When triclinic C12H36Br8N6O2Pd3 (P-1, no. 2) is calculated with HSE06, the calculated smallest direct band-gap energy E_g,dir is 3.04 eV and the calculated E_gap with SO coupling is 2.97 eV.

When MgPdF6 (R-3) is calculated with r2SCAN, the electron Fröhlich coupling constant is 6.17, the hole polaron coupling constant (Froehlich alpha) is 4.88, the hole polaron stabilization energy is 331 meV and the mean LO phonon frequency ω_LO is 63 meV.

We ran r2SCAN on a (011)-oriented orthorhombic Ti5CN4 surface (Immm, no. 71) (terminated by half a layer of Ti over N, Ti, N, Ti and C) and found that its work function φ is 2.38 eV.

When rock salt zirconium(IV) carbide (Fm-3m, no. 225) is calculated with vdW-DF2, the enthalpy of formation is -0.82 eV atom⁻¹. Experiment gives ZrC (Fm-3m) a formation enthalpy of -0.963 eV/atom (298 K).

We ran r2SCAN on K2PtC2 (P-3m1) and found that its distance to the convex hull is 0.0 meV/atom, its E_coh per atom is 4.70 eV atom⁻¹, its crystallographic density D_x is 4.16 g cm⁻³ and its spin-orbit-corrected formation energy per atom is -0.158 eV atom⁻¹.

We ran r2SCAN on orthorhombic RhMg2 (Cmcm, no. 63) and found that its a is 3.206 angstrom, its cell parameter along the b axis is 13.60 angstrom, its lattice parameter c is 4.483 angstrom, its crystallographic density D_x is 5.148 g cm⁻³, its mean NN distance is 2.684 angstrom and its shortest interatomic distance is 2.650 angstrom.

When Li replacing Mg in orthorhombic GaMg2PN4 (Pmn21, no. 31) is calculated with r2SCAN with HSE06 band edges (remark: further charges may be stable), the FWHM at 300 K of the luminescence from electron capture by a centre of charge 0 is 0.55 eV.

We ran r2SCAN on monoclinic Ti5O2 (C2/c, no. 15) and found that its net spin moment is 0.00 μB per atom.